Within PET-MAD-S 1.6 (machine-learned potential), Sn2GaAlBa (I-4m2) (remark: doubtful: it relaxed to a cell whose proportions differ from the given one's by over 8%) is found to have a cell volume of 275.7 Å³, a number of atoms in the cell of 10 and a volume per atom of 27.57 Å³.